Q: What does r2SCAN meta-GGA give for Sr3Zn2Ge3 (space group Cmcm)?
A: The cell volume is 776.6 Å³ and the number of formula units Z is 4.

Q: What does DFT (PBEsol) give for MgCdSnGeO6 (space group R3)?
A: The volume of the unit cell (hexagonal axes) is 330.2 Å³ and the number of formula units Z is 3.

Task: estimate the PET-OMat-S (machine-learned potential) result for RuSiV (space group No. 216).
Answer: unit-cell volume 186.3 Å³ and number of formula units Z 4

Task: estimate the HSE06 hybrid DFT result for Sb2Te3 (space group No. 43).
Answer: unit cell volume (Z = 8) 1413 Å³